{"compound": "iron platinum nickel silicide Fe₂Pt₅Ni₂Si", "space_group": "P4/mmm, tetragonal", "method": "r2SCAN", "remark": "doubtful: it includes the strain energy of another functional's geometry", "ΔH_f [eV atom⁻¹]": -0.22}